{"formula": "ScGaCr2O6", "sg": "R3, no. 146", "xc": "r2SCAN+U", "vibrational entropy (50 K) [J/(mol K)]": 3, "vibrational entropy (100 K) [J/(mol K)]": 23, "vibrational entropy (200 K) [J/(mol K)]": 86, "vibrational entropy (298 K) [J/(mol K)]": 150, "vibrational entropy (600 K) [J/(mol K)]": 296, "vibrational entropy (1000 K) [J/(mol K)]": 417}
{"formula": "Y3Zn2Al7", "sg": "R-3m, no. 166", "xc": "r²SCAN", "energy above hull [meV/atom]": 30, "cohesive energy [eV/atom]": 3.84, "states at Fermi level [per eV per atom]": 0.29, "unenhanced Sommerfeld coefficient [mJ/(mol K²)]": 8.3, "density [g/cm³]": 4.30}
{"formula": "Li4Sm3Ge4", "sg": "Immm, no. 71", "xc": "r²SCAN", "vibrational entropy (50 K) [J/(mol K)]": 36, "vibrational entropy (100 K) [J/(mol K)]": 114, "vibrational entropy (200 K) [J/(mol K)]": 243, "vibrational entropy (298 K) [J/(mol K)]": 337, "vibrational entropy (600 K) [J/(mol K)]": 517, "vibrational entropy (1000 K) [J/(mol K)]": 654}
{"formula": "HfTi5Ga2O2", "sg": "Amm2, no. 38", "xc": "PBEsol+DMFT", "electronic heat capacity coefficient γ [mJ/(mol K²)]": 19.31}
{"formula": "HfFe5P3", "sg": "P2_1/m, no. 11", "xc": "r²SCAN", "energy above hull [meV/atom]": 5, "cohesive energy [eV/atom]": 4.99, "states at Fermi level [per eV per atom]": 0.40, "unenhanced Sommerfeld coefficient [mJ/(mol K²)]": 8.55, "density [g/cm³]": 8.53, "formation energy with spin-orbit coupling [eV/atom]": -0.566}
{"formula": "SrIrPdSn2", "sg": "P4/nmm", "xc": "r²SCAN", "energy above hull [meV/atom]": 12, "cohesive energy [eV/atom]": 4.55, "states at Fermi level [per eV per atom]": 0.34, "unenhanced Sommerfeld coefficient [mJ/(mol K²)]": 4.05, "density [g/cm³]": 9.18, "formation energy with spin-orbit coupling [eV/atom]": -0.625}
{"formula": "Sc8Ga2Ge", "sg": "C2/m", "xc": "r²SCAN", "energy above hull [meV/atom]": 93, "cohesive energy [eV/atom]": 4.22, "states at Fermi level [per eV per atom]": 0.61, "unenhanced Sommerfeld coefficient [mJ/(mol K²)]": 15.9, "density [g/cm³]": 3.97}
{"formula": "Al6Am4PoO12", "sg": "I-43m", "xc": "r²SCAN", "energy above hull [meV/atom]": 0.0, "cohesive energy [eV/atom]": 5.95, "states at Fermi level [per eV per atom]": 0.03, "unenhanced Sommerfeld coefficient [mJ/(mol K²)]": 1.4, "density [g/cm³]": 6.17, "formation energy with spin-orbit coupling [eV/atom]": -2.997}